La2PdAl4Ge2 (I4/mmm) by r2SCAN meta-GGA (remark: metallic, and in good metals electrons carry most of the heat) → electronic thermal conductivity from the Wiedemann–Franz law at 300 K 16 W/(m·K), K/μ 1.51, v_l 5.28 km/s, S-wave velocity V_S 3.13 km/s, v_m 3.47 km/s, Debye temp. 374 K, minimum lattice contribution to the thermal conductivity 0.84 W/(m·K)